First-principles data

According to DFT (PBEsol), monoclinic Al2PAs (#9) has a cell volume V of 694.3 Å³ and a number of formula units Z of 8.